Computed values

With r²SCAN, we obtain for Ba2TaNbO7 (space group Cm) a volume of the conventional unit cell (22 atoms) of 449.8 Å³ and a volume per atom of 20.45 Å³.
With r²SCAN, we obtain for Sc2GaB2 (space group P-6m2) a volume of the conventional unit cell of 70.15 Å³ and a number of atoms in the cell of 5.